First-principles data

C6H16N2O10Te2V2 in P-1, hole-type charge carriers by HSE06 + spin-orbit coupling → Seebeck coefficient at 900 K (doping 1e+18 per cm³) 716 μV/K, Seebeck coefficient at 900 K (doping 1e+19 per cm³) 517 μV/K, Seebeck coefficient at 900 K (doping 1e+20 per cm³) 319 μV/K, Seebeck coefficient at 900 K (doping 1e+21 per cm³) 121 μV/K
VBr3 in C2/c by r2SCAN+U+rVV10 → Neel temperature 27 K, mean field temperature 308 K, Curie Weiss temperature -330 K, magnon bandwidth 77 meV, fastest magnon speed 35 km/s, slowest magnon speed 3.0 km/s; vs observed: VBr3 (R-3): Curie-Weiss temperature = -20 K
SrBiO2(NO3) in Cm by r2SCAN → largest longitudinal e 0.21 C/m², largest longitudinal d 2.2 pC/N, largest shear d 4.2 pC/N, size of hydrostatic d 2.3 pC/N, largest longitudinal g 25.0 mV m/N, largest thickness coupling k2 0.6 %
RbK3Na2Cl6 in C2/m by r2SCAN+rVV10 → distance to the next valence band 0.00 eV
Si2Se in Cmcm by r2SCAN+D4 → energy of a vacancy of Se in a face 2.62 eV
Ca4Mn3TiO10 in P1 by HSE06 → calculated band gap 0.00 eV
Na2Li2TiSe4 in I-42m by HSE06 → calculated least direct gap 3.41 eV, calculated band gap with spin-orbit coupling 3.13 eV
Sc3FeO in Pm-3m by r2SCAN+rVV10 → density of states within about 0.2 eV of the Fermi level 0.939 states/eV per atom, spin polarisation near the Fermi level 41.10 %, largest spin moment on one atom 2.865 μB
magnesium zirconate (MgZrO3) in R3c, (11-26) surface plane by r2SCAN+rVV10 → surface energy 1.98 J/m²
Hf2TiAgN in P4/mmm by r2SCAN → magnetic moment 0.00 μB per atom
C17H16INO2 in P21 by r2SCAN+rVV10 → nearest neighbours (H–N) 1.02 Å, nearest neighbours (C–H) 1.08 Å, nearest neighbours (C–O) 1.22 Å, nearest neighbours (C–C) 1.34 Å, nearest neighbours (C–I) 2.10 Å
NiAuBi3 in P21/m, +6.75% shear strain between [010] and [001] by PBEsol → density of states within about 0.2 eV of the Fermi level 0.444 states/eV per atom, energy relative to the unstrained cell 4.054 meV/atom, shear stress 0.864 GPa
FeSi4P4 in P1 by r2SCAN (remark: signs depend on the cell's orientation) → piezoelectric strain coefficient (d21) -0.3 pC/N, piezoelectric strain coefficient (d22) 0.6 pC/N, piezoelectric strain coefficient (d23) 0.4 pC/N, piezoelectric strain coefficient (d24) 0.1 pC/N, piezoelectric strain coefficient (d25) 0.1 pC/N, piezoelectric strain coefficient (d26) 0.2 pC/N
MgPt7As2 in I4/mmm by r2SCAN → states at the Fermi level 0.39 per eV per atom
PtGe2 in P-1 by r2SCAN → colour CIELAB (L*) 78, colour CIELAB (a*) 1, colour CIELAB (b*) 1, colour CIELAB (C*) 1
β-gallium(III) oxide, In_Ga-Ga_i complex by PBE0 → transition level above valence band (+3/+1) 3.93 eV
PtS2Cl8 in P2_1/c by r2SCAN+rVV10 → energy above hull 0.0 meV/atom, cohesive energy 2.59 eV/atom, density 3.38 g/cm³, formation energy with spin-orbit coupling -0.519 eV/atom
Y6GeS4 in Cmcm by r2SCAN → electrons per atom (filled shells, Y 4d) 2.1, electrons per atom (filled shells, Ge 4s) 1.4, band centre from the Fermi level (filled shells, Ge 4s) -8.50 eV, electrons per atom (filled shells, Ge 4p) 3.3, band centre from the Fermi level (filled shells, Ge 4p) -2.28 eV, electrons per atom (filled shells, S 3p) 4.6
ZnAlPSe in R3m by r2SCAN → refractive indices for light polarised (across c) 2.603, refractive indices for light polarised (along c) 2.641
Ga4CO4 in Cmc21 by r2SCAN → formation energy -1.51 eV per atom
rock-salt barium selenide by PBE → highest phonon at Γ with LO-TO splitting 164 cm⁻¹, LO phonon at Γ 164 cm⁻¹; vs observed: zone-centre LO phonon = 156 cm⁻¹
LaPdZn2Ga in Imm2 by r2SCAN → unscreened plasma energy of free electrons 4.38 eV, least unscreened plasma energy over polarisations 4.21 eV, lowest plasmon 12.42 eV, plasmonic quality −ε1/ε2 at 633 nm 0.64, sunlight absorbed by an opaque piece 36 %, daylight through a 10 nm film 33 %
SrAlSi in I41md by PBEsol → formation energy -0.39 eV per atom
TiCoP in Pnma by r2SCAN → percent change of axes for 1 percent of volume (a) 0.35, percent change of axes for 1 percent of volume (b) 0.33, percent change of axes for 1 percent of volume (c) 0.32
K3RbMgAs2 in R3m by PBEsol → bulk modulus 15 GPa
Sr2Cu5Zn5 in Pmmm by r2SCAN → states at the Fermi level per eV per atom of its element (Sr 4d) 0.81, states at the Fermi level per eV per atom of its element (Cu 3d) 0.090, states at the Fermi level per eV per atom of its element (Zn 3d) 0.008
TlScGeBr6 in P312 by r2SCAN+rVV10 → mean Bader charge (Tl) 0.73 e, mean Bader charge (Sc) 1.92 e, mean Bader charge (Ge) 1.03 e, mean Bader charge (Br) -0.61 e
La3Au2Sn4 in C2/m by r2SCAN → absorption of a small sphere in water (400 to 700 nm) 14 μm²/μm³, absorption of a small sphere in water (700 to 1350 nm) 6.1 μm²/μm³
Zr3Cu(001) in P4/mmm, terminated by Cu over Zr by r2SCAN → work function 4.32 eV
SnGe2Si(110) in I-42d, terminated by Ge over SnSi by r2SCAN → tensile surface stress averaged over directions 0.6 N/m
Tm2Mn12P7 in P-6 by r2SCAN → states at the Fermi level per eV per atom of its element (Tm 5d) 0.46, states at the Fermi level per eV per atom of its element (Mn 3d) 0.71, states at the Fermi level per eV per atom of its element (P 3p) 0.11
Cs2LiTlF6 in Fm-3m by r2SCAN shifted to the HSE06 gap → onset of direct absorption at 10 per μm 5.97 eV, direct absorption at 589 nm 0.00 per μm, efficiency of an ideal solar cell 0.5 μm thick by direct absorption 0.0 %